Computed values

compound	symmetry	system	method	remark	result
TaC(100) [Fm3̄m]/RuAl(100) [Pm3̄m]	-	-	r2SCAN+rVV10	-	work of separation W_sep 4.32 J m-2; shortest interatomic distance across the interface 2.10 angstrom; work function of TaC minus that of RuAl -0.869 eV
CaO₂	I4/mmm	-	HSE06 hybrid DFT	-	calculated Eg (direct) 5.04 eV
Y3GaS6	Cmc21	Y vacancy, site 8b at 0.18 0.4 0.09, in the growth that favours it most	r2SCAN with HSE06 band edges	further charges may be stable	E_f(q = +3, EF = E_VBM) -0.25 eV; E_f(q = +2, EF = E_VBM) 0.59 eV; E_f(q = +1, EF = E_VBM) 0.94 eV; E_f(q = 0, EF = E_VBM) 2.35 eV; E_f(q = -1, EF = E_VBM) 3.14 eV; E_f(q = -3, EF = E_VBM) 6.51 eV
HfS₂Cl₂	C2/m	-	MACE-MPA-0 (machine-learned potential)	doubtful: it includes the strain energy of another functional's geometry	formation enthalpy -1.44 eV per atom
TbGa₃	P6₃/mmc	-	r2SCAN meta-GGA	-	root-mean-square displacement of terbium along the c axis at 298 K 0.085 angstrom; Tb RMS displacement ⊥ c at 298 K 0.081 angstrom; root-mean-square displacement of gallium along the c axis at 298 K 0.084 angstrom; Ga RMS displacement ⊥ c at 298 K 0.094 angstrom
CsAg(NO3)2	C2/m	-	r2SCAN meta-GGA	-	static relative permittivity 6.8
Ta₂RuPt	I4/mmm	-	r2SCAN meta-GGA	-	reflectivity (450 nm) 59 %; reflectivity (550 nm) 55 %; reflectivity (633 nm) 51 %; reflectivity (650 nm) 50 %
Cs₃Mo₂Br₉	P6₃/mmc	-	r2SCAN+U+rVV10	-	one-dimensional rms displacement of Cs atoms at 0 K 0.052 angstrom; one-dimensional rms displacement of Mo atoms at 0 K 0.041 angstrom; one-dimensional rms displacement of Br atoms at 0 K 0.052 angstrom
Nb2Pd	Fmmm	W substituting for Nb, 1 in 18	DFT (PBEsol)	-	energy of substitution 0.33 eV
SrV₃In₅	Ibca	-	r2SCAN meta-GGA	-	formation enthalpy -0.21 eV per atom
BiGaO₃	P4mm	holes	HSE06 + SOC	-	absolute Seebeck coefficient S(T = 600 K) at doping level N = 1e+18 cm⁻³ 646 uV/K; absolute Seebeck coefficient S(T = 600 K) at doping level N = 1e+19 cm⁻³ 448 uV/K; absolute Seebeck coefficient S(T = 600 K) at doping level N = 1e+20 cm⁻³ 255 uV/K; absolute Seebeck coefficient S(T = 600 K) at doping level N = 1e+21 cm⁻³ 101 uV/K
ScAlN₂	P4/mmm	+1.6% (001) biaxial strain, out-of-plane dimension fixed	N12	-	lowest q = 0 optical phonon frequency ν_opt (minus sign if imaginary) 119.8 cm^-1
YS₂	P2₁/c	-	HSE06 hybrid DFT	-	optical permittivity ε_opt 7.92; optical refractive index 2.81; Δn 0.405; electronic zero-frequency reflectivity R(0) 0.226; high-frequency polarizability α∞ 10.1 Å³ per formula unit
NiIn₃	P4₂/mnm	-	r2SCAN meta-GGA	-	magnetization M 0.00 μB/atom
Ba2GaNbO6	Fm-3m	Nb vacancy	HSE06 hybrid DFT	-	E(−1/0) - E_VBM 1.78 eV; E_CBM - E(−1/0) 3.03 eV; E(−2/−1) - E_VBM 1.83 eV; E_CBM - E(−2/−1) 2.98 eV; E(−5/−2) - E_VBM 1.91 eV; E_CBM - E(−5/−2) 2.90 eV
Sr₂CuAuP₂	P6̄m2	-	r2SCAN meta-GGA	-	absorptive part of the interband relative permittivity at 0.5 eV 8.0; absorptive part of the interband relative permittivity at 0.75 eV 3.0; absorptive part of the interband relative permittivity at 1 eV 2.9; absorptive part of the interband relative permittivity at 1.25 eV 2.7; absorptive part of the interband relative permittivity at 1.5 eV 2.5; absorptive part of the interband relative permittivity at 2 eV 9.2